Calculated properties

r²SCAN run on Ru4Sc11 in Fm-3m finished: density = 5.03 g/cm³, energy above competing phases = -6 meV/atom, cohesive energy = 5.04 eV/atom, states at Fermi level = 0.45 per eV per atom
r²SCAN run on VNbTiO6 in P21 finished: density = 4.89 g/cm³, energy above competing phases = 9 meV/atom, cohesive energy = 6.61 eV/atom
r2SCAN+rVV10 run on melt-quenched amorphous Si0.56B0.44OxNy (N/(N+O) = 0.54) (remark: a learned potential made the glass) finished: density = 2.563 g/cm³, Young's modulus = 154.376 GPa, mean coordination of the cations = 3.567, mean bond length = 1.598 Å, formation energy = -1.736 eV/atom
HSE06 run on SrCd2S3 in Immm finished: density = 5.000 g/cm³, mean distance to the nearest neighbour = 2.722 Å, lattice constant a = 3.975 Å, lattice constant b = 5.774 Å, lattice constant c = 11.83 Å, mean distance from the Cd site to its 6 nearest neighbours = 2.786 Å
GGA-PBEsol run on Al3Tb2Ge4 in Cmce finished: density = 6.74 g/cm³, energy above competing phases = 3 meV/atom, states at Fermi level = 0.26 per eV per atom
r²SCAN run on Ag2SbGaSe4 in Aem2 finished: density = 5.372 g/cm³, mean distance to the nearest neighbour = 2.501 Å, lattice constant a = 8.425 Å, lattice constant b = 8.963 Å, lattice constant c = 11.84 Å
r2SCAN+rVV10 run on HfEuF7 in P21/m finished: density = 5.35 g/cm³, energy above competing phases = 54 meV/atom, cohesive energy = 5.74 eV/atom
HSE06 run on BiCo2AsS2 in P21 finished: density = 8.086 g/cm³, mean distance to the nearest neighbour = 2.326 Å, lattice constant a = 5.748 Å, lattice constant b = 5.757 Å, lattice constant c = 5.782 Å, β of the conventional cell = 90.82 °
r2SCAN+U+rVV10 run on TiRbI3 in C2/m finished: density = 4.37 g/cm³, formation energy with spin-orbit coupling = -1.274 eV/atom
r²SCAN run on AlIn6N7 in R3m finished: density = 6.500 g/cm³, mean distance to the nearest neighbour = 2.099 Å, lattice constant a = 3.469 Å, lattice constant c = 59.85 Å, mean distance from the N site to its 4 nearest neighbours = 2.130 Å
r²SCAN run on Zr3Hf6N in Cmc21 finished: density = 10.84 g/cm³, energy above competing phases = 21 meV/atom, cohesive energy = 6.42 eV/atom, states at Fermi level = 0.64 per eV per atom
rev-vdW-DF2 run on Ge2As2Se5 in P-3m1 finished: density = 5.58 g/cm³, energy above competing phases = 8 meV/atom
r²SCAN run on Ru2Sm3Ge4 in C2/m finished: density = 8.45 g/cm³, energy above competing phases = 19 meV/atom, states at Fermi level = 0.43 per eV per atom
a learned potential run on amorphous Si17Se83 finished: density = 3.599 g/cm³, number density = 30.817 atoms/nm³, mean coordination = 2.342
rVV10 run on SiS in C2/m finished: density = 2.101 g/cm³, mean distance to the nearest neighbour = 2.185 Å, lattice constant a = 4.677 Å, lattice constant b = 11.44 Å, lattice constant c = 3.980 Å, β of the conventional cell = 116.7 ° [experiment: SiS (phase not stated): density 1.853 g/cm³ (288 K)]
r²SCAN run on ZrHf7O16 in P-1 finished: density = 9.55 g/cm³, energy above competing phases = 0 meV/atom, cohesive energy = 7.78 eV/atom
r²SCAN run on Hf2W4Co6Si in R-3m finished: density = 14.30 g/cm³, energy above competing phases = 98 meV/atom, cohesive energy = 6.15 eV/atom, states at Fermi level = 0.59 per eV per atom
r²SCAN run on PtRu4Ti in F-43m finished: density = 12.02 g/cm³, mean distance to the nearest neighbour = 2.639 Å, lattice constant a = 7.099 Å, mean distance from the Ru site to its 6 nearest neighbours = 2.510 Å
GGA-PBEsol run on Rh4Zn3As in P4/mmm finished: density = 10.69 g/cm³, energy above competing phases = 22 meV/atom, states at Fermi level = 0.28 per eV per atom
r2SCAN+U run on AlCoCu4Li2Cs4F24 in P1 finished: density = 4.31 g/cm³
r²SCAN run on CaCu4Ga in P-6m2 finished: density = 6.59 g/cm³, energy above competing phases = -1 meV/atom, cohesive energy = 3.63 eV/atom, states at Fermi level = 0.34 per eV per atom
r²SCAN run on TiS2 in Pca21 finished: density = 3.556 g/cm³, mean distance to the nearest neighbour = 2.369 Å, lattice constant a = 6.070 Å, lattice constant b = 5.863 Å, lattice constant c = 5.878 Å, mean distance from the Ti site to its 7 nearest neighbours = 2.506 Å [experiment: TiS2 (P-3m1): density 3.22 g/cm³ (293 K)]
r2SCAN+U run on Mn2BeF6 in Ccce finished: density = 4.10 g/cm³, energy above competing phases = 45 meV/atom
r2SCAN+rVV10 run on CsAs2Te4 in P1 finished: density = 5.02 g/cm³, energy above competing phases = 60 meV/atom, cohesive energy = 2.70 eV/atom
r2SCAN+rVV10 run on Be4GeTe5 in P3m1 finished: density = 5.27 g/cm³, energy above competing phases = 42 meV/atom, cohesive energy = 3.55 eV/atom
r²SCAN run on D019 Ir3W finished: density = 21.88 g/cm³, energy above competing phases = -65 meV/atom, cohesive energy = 7.69 eV/atom, states at Fermi level = 0.50 per eV per atom
r²SCAN run on GeNbP3O12 in R3c finished: density = 3.33 g/cm³
r²SCAN run on Ir3Si in I4/mcm finished: density = 18.32 g/cm³, energy above competing phases = 28 meV/atom, cohesive energy = 6.88 eV/atom, states at Fermi level = 0.58 per eV per atom [experiment: density 18.511 g/cm³ (X-ray)]
r²SCAN run on La2Au4Ge3Bi in P-4m2 finished: density = 10.9 g/cm³
rVV10 run on Zr3Te4 in R-3m finished: density = 6.443 g/cm³, mean distance to the nearest neighbour = 2.943 Å, lattice constant a = 4.084 Å, lattice constant c = 41.97 Å, mean distance from the Zr site to its 6 nearest neighbours = 2.955 Å
r2SCAN+rVV10 run on TaFe2As3 in Pmn21 finished: density = 9.51 g/cm³, energy above competing phases = 42 meV/atom, cohesive energy = 4.85 eV/atom, states at Fermi level = 0.16 per eV per atom
r²SCAN run on K2CuCl4·2H2O in P42/mnm finished: density = 2.44 g/cm³ [experiment: density 2.418 g/cm³ (mitscherlichite, natural crystals, specific gravity)]